| Formula | Space group | Method | Total magnetic moment [μB/formula unit] |
|---|---|---|---|
| BaZnPb | No. 194 | r²SCAN | 0.00 |